First-principles data

tetragonal SbZr₂ (I4/mmm) | DFT-r2SCAN | net magnetic moment 0.00 μB per formula unit
trigonal Ca₂I₆Mn (P3̄1m) | r²SCAN+rVV10+SOC (remark: another spin order may be lower) | net magnetic moment 5.00 μB per formula unit
rhombohedral LaNaO₆Tc₂ (R32) | DFT-HSE06 | net magnetic moment 0.00 μB per formula unit
cubic RhSr (Pm3̄m) | DFT-r2SCAN | net magnetic moment 0.00 μB per formula unit